| Crystal | Symmetry | Functional | Result |
|---|---|---|---|
| BaCo4La8 | I4/m, no. 87 | r2SCAN | unscreened plasma energy of free electrons 1.99 eV; least unscreened plasma energy over polarisations 1.67 eV; lowest plasmon 9.12 eV; plasmonic quality −ε1/ε2 at 633 nm 0.24; sunlight absorbed by an opaque piece 39 %; daylight through a 10 nm film 24 % |
| Zr2AlC MAX phase | P63/mmc | r2SCAN | unscreened plasma energy of free electrons 3.91 eV; least unscreened plasma energy over polarisations 2.01 eV; lowest plasmon 16.78 eV; sunlight absorbed by an opaque piece 50 %; daylight through a 10 nm film 34 %; width of hyperbolic range 0.00 eV |
| Ga2Ir4Sr3 | C2/m, no. 12 | r2SCAN | unscreened plasma energy of free electrons 2.27 eV; least unscreened plasma energy over polarisations 1.30 eV; lowest plasmon 11.92 eV; sunlight absorbed by an opaque piece 52 %; daylight through a 10 nm film 31 %; width of hyperbolic range 0.00 eV |
| Ba2FeO6Zn | Fm-3m, no. 225 | r2SCAN+U | unscreened plasma energy of free electrons 1.82 eV; sunlight absorbed by an opaque piece 67 %; daylight through a 10 nm film 59 %; mean interband ε2 from 800 to 2500 nm 5.9 |
| TaNb6In | Pm-3 | r2SCAN | unscreened plasma energy of free electrons 3.06 eV; lowest plasmon 20.10 eV; plasmonic quality −ε1/ε2 at 633 nm 0.19; sunlight absorbed by an opaque piece 34 %; daylight through a 10 nm film 17 %; mean interband ε2 from 800 to 2500 nm 72 |
| AgCu2RhSc4 | R-3m, no. 166 | r2SCAN | unscreened plasma energy of free electrons 4.85 eV; least unscreened plasma energy over polarisations 4.65 eV; lowest plasmon 12.45 eV; plasmonic quality −ε1/ε2 at 633 nm 0.53; sunlight absorbed by an opaque piece 41 %; daylight through a 10 nm film 51 % |
| CCrFe2Ga | P4/mmm, no. 123 | r2SCAN | unscreened plasma energy of free electrons 2.71 eV; lowest plasmon 17.47 eV; sunlight absorbed by an opaque piece 50 %; daylight through a 10 nm film 28 %; mean interband ε2 from 800 to 2500 nm 29 |
| CdI2-type Te2Zr | - | r2SCAN+rVV10 | unscreened plasma energy of free electrons 1.66 eV; least unscreened plasma energy over polarisations 1.09 eV; lowest plasmon 17.05 eV; plasmonic quality −ε1/ε2 at 633 nm 0.25; sunlight absorbed by an opaque piece 57 %; daylight through a 10 nm film 57 % |
| Ni6PdV | P4/mmm, no. 123 | r2SCAN | unscreened plasma energy of free electrons 3.98 eV; least unscreened plasma energy over polarisations 3.83 eV; plasmonic quality −ε1/ε2 at 633 nm 0.56; sunlight absorbed by an opaque piece 28 %; daylight through a 10 nm film 13 %; width of hyperbolic range 0.00 eV |
| Ca2GaRh3 | R-3m, no. 166 | r2SCAN | unscreened plasma energy of free electrons 3.93 eV; least unscreened plasma energy over polarisations 3.69 eV; lowest plasmon 8.92 eV; plasmonic quality −ε1/ε2 at 633 nm 0.26; sunlight absorbed by an opaque piece 37 %; daylight through a 10 nm film 22 % |
| Al2Ca5 | Ibam, no. 72 | r2SCAN | unscreened plasma energy of free electrons 1.42 eV; least unscreened plasma energy over polarisations 1.02 eV; lowest plasmon 10.51 eV; plasmonic quality −ε1/ε2 at 633 nm 0.46; sunlight absorbed by an opaque piece 41 %; daylight through a 10 nm film 33 % |
| Au6HfIn | C2/m, no. 12 | r2SCAN | unscreened plasma energy of free electrons 4.13 eV; least unscreened plasma energy over polarisations 3.21 eV; lowest plasmon 11.37 eV; plasmonic quality −ε1/ε2 at 633 nm 0.44; sunlight absorbed by an opaque piece 35 %; daylight through a 10 nm film 19 % |
| C3LaY | I213, no. 199 | r2SCAN | unscreened plasma energy of free electrons 1.39 eV; lowest plasmon 13.60 eV; plasmonic quality −ε1/ε2 at 633 nm 1.0; sunlight absorbed by an opaque piece 45 %; daylight through a 10 nm film 59 %; mean interband ε2 from 800 to 2500 nm 40 |
| Sr2SnGe2 | P4/mbm | r2SCAN | unscreened plasma energy of free electrons 3.69 eV; least unscreened plasma energy over polarisations 2.99 eV; lowest plasmon 12.21 eV; plasmonic quality −ε1/ε2 at 633 nm 0.02; sunlight absorbed by an opaque piece 47 %; daylight through a 10 nm film 23 % |
| NiScZn3 | Pm-3m, no. 221 | r2SCAN | unscreened plasma energy of free electrons 3.07 eV; lowest plasmon 13.39 eV; plasmonic quality −ε1/ε2 at 633 nm 0.78; sunlight absorbed by an opaque piece 36 %; daylight through a 10 nm film 36 %; mean interband ε2 from 800 to 2500 nm 48 |
| NbNiZn | Pmma | r2SCAN | unscreened plasma energy of free electrons 4.23 eV; least unscreened plasma energy over polarisations 1.89 eV; lowest plasmon 15.75 eV; sunlight absorbed by an opaque piece 39 %; daylight through a 10 nm film 15 %; width of hyperbolic range 0.00 eV |
| Ag5In5Sr2 | Pmmm, no. 47 | r2SCAN | unscreened plasma energy of free electrons 5.53 eV; least unscreened plasma energy over polarisations 4.95 eV; lowest plasmon 10.10 eV; plasmonic quality −ε1/ε2 at 633 nm 0.41; sunlight absorbed by an opaque piece 31 %; daylight through a 10 nm film 26 % |
| Au2MgY2 | P4/mbm, no. 127 | r2SCAN | unscreened plasma energy of free electrons 4.20 eV; least unscreened plasma energy over polarisations 4.09 eV; lowest plasmon 12.10 eV; plasmonic quality −ε1/ε2 at 633 nm 0.65; sunlight absorbed by an opaque piece 36 %; daylight through a 10 nm film 37 % |
| AlNb2Ni9 | P4/mmm, no. 123 | r2SCAN | unscreened plasma energy of free electrons 2.31 eV; least unscreened plasma energy over polarisations 1.80 eV; lowest plasmon 16.40 eV; sunlight absorbed by an opaque piece 37 %; daylight through a 10 nm film 11 %; width of hyperbolic range 0.00 eV |
| La3Bi2Te | Immm | r2SCAN+rVV10 | unscreened plasma energy of free electrons 3.31 eV; least unscreened plasma energy over polarisations 3.25 eV; lowest plasmon 0.96 eV; width of clear window above plasmon 0.35 eV; sunlight absorbed by an opaque piece 64 %; daylight through a 10 nm film 40 % |
| Ag4AlBa2Ga3 | P-4m2, no. 115 | r2SCAN | unscreened plasma energy of free electrons 4.29 eV; least unscreened plasma energy over polarisations 2.79 eV; lowest plasmon 9.76 eV; plasmonic quality −ε1/ε2 at 633 nm 0.86; sunlight absorbed by an opaque piece 32 %; daylight through a 10 nm film 34 % |
| Y2NiPt4Al3 | P-4m2 | r2SCAN | unscreened plasma energy of free electrons 3.92 eV; least unscreened plasma energy over polarisations 2.97 eV; lowest plasmon 15.82 eV; plasmonic quality −ε1/ε2 at 633 nm 0.42; sunlight absorbed by an opaque piece 38 %; daylight through a 10 nm film 29 % |
| Au3Sr2Zn5 | P-4m2, no. 115 | r2SCAN | unscreened plasma energy of free electrons 5.15 eV; least unscreened plasma energy over polarisations 3.56 eV; lowest plasmon 9.22 eV; plasmonic quality −ε1/ε2 at 633 nm 0.81; sunlight absorbed by an opaque piece 28 %; daylight through a 10 nm film 31 % |
| Sc4CSb2N | P-3m1 | r2SCAN | unscreened plasma energy of free electrons 4.54 eV; least unscreened plasma energy over polarisations 1.85 eV; lowest plasmon 14.69 eV; plasmonic quality −ε1/ε2 at 633 nm 0.17; sunlight absorbed by an opaque piece 42 % |